DFT results

formula; space group; theory; remark; magnetic moment [μB/formula unit]
Au3Cs4NH2; Amm2; r²SCAN+rVV10; -; 0.00
MnCdSe2; I-42d; RPBE; -; 0.00
Ir2Si3; P21/m; DFT (r2SCAN); -; 0.00
TiTa2V2C4As; P63/mmc; DFT (PBEsol); -; 0.00
Bi2VO4; P1; r²SCAN+U+rVV10; the magnetic order is undecided; 0.10
CuCaO2; Cmmm; r²SCAN+U; -; 0.00
MoHfO4; Cmmm; LAK; -; 2.00
Ga15PdO17F15; P2; r²SCAN+rVV10; -; 0.00
Pb2TiO4; Imm2; vdW-DF-cx; -; 0.00
FrBiPo2; R-3m; r²SCAN+rVV10; -; 0.00
Tm2AgGe3; P6/mmm; DFT (r2SCAN); 4f moments left out; 0.00
Sr2Pb2EuCu3O8; P4/mmm; DFT (r2SCAN); -; 0.00
CoPdSi; Amm2; r²SCAN+rVV10; another spin order may be lower; 1.01
CrNaB2O5; P-1; r²SCAN+U; -; 0.00
ZnOsMnMo; F-43m; DFT (r2SCAN); another spin order may be lower; 4.02
Co2NiPt; C2/m; DFT (PBEsol); another spin order may be lower; 4.37